1. tetragonal Cu3Nb4ScZr [No. 129]: PBEsol with the coupling to phonons γ 39.38 mJ/(mol K²)